Task: estimate the PET-OMat-S (machine-learned potential) result for Cr3Au5 [Cmmm] (remark: not the ground state).
Answer: cell volume V (Z = 2) 274.6 Å³ and volume per atom 17.16 Å³

Task: estimate the PBE+D3(BJ) result for ReMo$_2$NbS$_8$ [P-6m2].
Answer: conventional cell volume 210.8 Å³ and number of formula units Z 1